crystal  space group  system  functional  result
orthorhombic TiCu$_{5}$  No. 65  fixed TiPt$_{5}$ cell  SevenNet-l3i5 (machine-learned potential)  lowest ω$_{opt}$(Γ) (< 0 if imaginary) 17.38 1/cm
monoclinic ordered Mg$_{0.6}$Hg$_{0.4}$O  No. 12  -  PET-OMat-S (machine-learned potential)  lowest ω$_{opt}$(Γ) (< 0 if imaginary) -130.1 1/cm
tetragonal TaGeP  No. 129  -  r2SCAN  lowest ω$_{opt}$(Γ) (< 0 if imaginary) 89.06 1/cm
monoclinic SnWMoSe$_{6}$  No. 8  -  r2SCAN+rVV10  lowest ω$_{opt}$(Γ) (< 0 if imaginary) 32.77 1/cm
tetragonal Ni$_{2}$CuZn$_{4}$  No. 139  -  SevenNet-l3i5 (machine-learned potential)  lowest ω$_{opt}$(Γ) (< 0 if imaginary) 38.51 1/cm
trigonal In$_{6}$P$_{3}$AsSb$_{2}$  No. 156  -  PET-OMat-S (machine-learned potential)  lowest ω$_{opt}$(Γ) (< 0 if imaginary) 23.29 1/cm
trigonal Pb$_{6}$SSe$_{4}$Te  No. 156  -  PBEsol  lowest ω$_{opt}$(Γ) (< 0 if imaginary) 27.51 1/cm; phonon thermal conductivity κ$_{ph}$ in the plane normal to c at 300 K 1.233 W m⁻¹ K⁻¹
trigonal PtNi$_{7}$Ge$_{4}$  No. 164  -  SevenNet-0 (machine-learned potential)  lowest ω$_{opt}$(Γ) (< 0 if imaginary) 32.10 1/cm
Sc3RhIn2  P4/mmm  -  HSE06  lowest ω$_{opt}$(Γ) (< 0 if imaginary) 68.55 1/cm
rhombohedral RbTlI$_{2}$  No. 160  -  r2SCAN  lowest ω$_{opt}$(Γ) (< 0 if imaginary) 36.27 1/cm; average ε$_{∞}$ 3.578; n$_{avg}$ (long-wavelength limit, mean over directions) 1.891; optical birefringence (extraordinary minus ordinary) -0.028
Ga2AlAs3  C222  -  PET-MAD-S 1.6+D3(BJ) (machine-learned potential)  lowest ω$_{opt}$(Γ) (< 0 if imaginary) 76.88 1/cm; average lattice thermal conductivity at 300 K 29.65 W m⁻¹ K⁻¹; average lattice thermal conductivity of the isotopically pure crystal at 300 K 30.08 W m⁻¹ K⁻¹
rhombohedral BeCd$_{2}$Zn$_{2}$Te$_{5}$  No. 160  -  PBEsol  lowest ω$_{opt}$(Γ) (< 0 if imaginary) 22.97 1/cm
YbNi2Si2  I4/mmm  -  r2SCAN  lowest ω$_{opt}$(Γ) (< 0 if imaginary) 131.0 1/cm
orthorhombic GaTeS  No. 63  at a pressure of 4.5 GPa  r2SCAN  lowest ω$_{opt}$(Γ) (< 0 if imaginary) -134.2 1/cm
cubic Ni$_{3}$PdTl$_{8}$  No. 221  -  HSE06  lowest ω$_{opt}$(Γ) (< 0 if imaginary) 30.78 1/cm
rhombohedral Ir$_{4}$NiSi$_{2}$  No. 166  biaxial ε$_{∥}$ = +4.5%, (0001) plane  PBEsol  lowest ω$_{opt}$(Γ) (< 0 if imaginary) 87.80 1/cm